{"compound": "Y5Cu4Al", "space_group": "P4/mmm", "method": "r2SCAN meta-GGA", "bulk modulus [GPa]": 72}